[r²SCAN+rVV10] Te3O5F2 in P21: total spin moment = 0.00 μB/formula unit